At the r2SCAN level, RuPtAgGa [F-43m] shows a volume of the unit cell of 238.4 Å³ and a number of formula units Z of 4.

According to HSE12, Cs5RbCl2Br4 [C2/m] has a volume of the unit cell (Z = 2) of 1111 Å³.

At the r2SCAN level, hexagonal LaAg3In2 [#194] shows a volume of the unit cell of 272.0 Å³ and a number of atoms in the cell of 12.

According to MACE-MPA-0 (machine-learned potential), monoclinic Ga2AlP3 [#8] has a volume of the unit cell (24 atoms) of 503.1 Å³.

According to r2SCAN, trigonal Ag2ZrF6 [#162] has a volume of the unit cell (Z = 1) of 141.6 Å³.

According to PET-OMAD-S (machine-learned potential), tetragonal Mg2ScTiRh2Pt2 [#111] has a volume of the unit cell of 243.7 Å³ and a number of formula units Z of 2.

According to rev-vdW-DF2, rhombohedral NaInH4 [#166] has a volume of the unit cell (hexagonal axes) of 208.5 Å³ and a number of formula units Z of 3.

At the SevenNet-l3i5 (machine-learned potential) level, TiCo4Al3 [I4/mmm] shows a volume of the unit cell (16 atoms) of 192.4 Å³.